SrCaTe6 [P-4, No. 81] | DFT (r2SCAN) (remark: doubtful) | relative permittivity εr (electronic contribution, averaged over directions) 13.54 | mean long-wavelength refractive index 3.680
vacancy-ordered double perovskite rubidium hexachloroplumbate(IV), at the lattice parameters of Rb2PoCl6 | DFT (r2SCAN) | relative permittivity εr (electronic contribution, averaged over directions) 2.931 | mean long-wavelength refractive index 1.712 | optical birefringence (extraordinary minus ordinary) 0.000
Ba2MgB2S6 [C2/m, No. 12] | DFT-PBEsol | relative permittivity εr (electronic contribution, averaged over directions) 5.376 | mean long-wavelength refractive index 2.319